ZnBeO2 (I-42d, #122), at 600 K; DFT-r2SCAN; phonon frequency below which 50% of the heat is carried 78 cm-1; phonon frequency below which 90% of the heat is carried 378 cm-1
Ac(BH4)3 (Fm-3c, #226); DFT-r2SCAN; cell volume per atom 13.7 Å³ per atom
NbNiSe3 (P2_1/m, #11); r²SCAN+rVV10; worst-axis resistivity scaling figure of merit ρ_0 × λ 81.4 ×10⁻¹⁶ Ω m²
Y2CuO2 (I4/mmm, #139), on the lattice of Y2AuO2; DFT-HSE06; frequency of the lowest Γ-point optical mode (negative values denote imaginary frequencies) 68.09 cm-1
Y2AgZn3Ga4 (P-4m2, #115); DFT-r2SCAN; average net Bader charge per Y atom 1.67 e; average net Bader charge per Ag atom -0.62 e; average net Bader charge per Zn atom -0.36 e; average net Bader charge per Ga atom -0.41 e
La2YScSb4 (P2/m, #10); r²SCAN+rVV10; second-order elastic constant C44 51.2 GPa; second-order elastic constant C55 50.4 GPa; second-order elastic constant C66 36.5 GPa; second-order elastic constant C15 -18.8 GPa; second-order elastic constant C25 19.3 GPa; second-order elastic constant C35 -0.3 GPa
Mg12In6Al (R-3); DFT-r2SCAN; density of states at the Fermi level 0.37 per eV per atom
AlSbSiO6(101) surface (P4_2nm, #102); DFT-r2SCAN (remark: may be polar); surface energy per unit area 1.49 J/m²
HfZr2Ni4Bi2Sb2 (I-42m), at 300 K; DFT-r2SCAN; phonon frequency below which 50% of the heat is carried for a grain size of 100 nm 61 cm-1; phonon frequency below which 90% of the heat is carried for a grain size of 100 nm 140 cm-1
C22H18CuN2O18Yb2 (P-1, #2); r²SCAN+rVV10; magnetization M 0.02 μB per atom
Sc6S5 (C2/m), (001) surface, ending in half a plane of S over 3 Sc; DFT-r2SCAN; workfunction 4.31 eV
La4AuTeSe2 (P2/m, #10); r²SCAN+rVV10; unscreened plasma frequency 2.58 eV; √⟨v_F²⟩ 3.12 ×10⁵ m/s; ρ·λ 25.5 ×10⁻¹⁶ Ω m²; ω_p,min 2.11 eV; ħω_p (max) 3.11 eV; ρλ product along the best axis 17.9 ×10⁻¹⁶ Ω m²